First-principles data

* zavaritskite (bismuth oxyfluoride): r2SCAN+rVV10 modulus of rigidity 35 GPa, Young's modulus 94 GPa
* La2Ag3Si (Pmm2): DFT-PBEsol density 7.568 g/cm^3, average nearest-neighbour interatomic distance 2.826 Å, a-axis length 3.737 Å, b 4.511 Å, lattice constant c 8.193 Å, mean first-shell distance at the Ag site 2.670 Å